1. CdZn3SeS3 (Amm2): Stillinger-Weber (force field) volume of the unit cell 349.0 Å³, number of formula units Z 2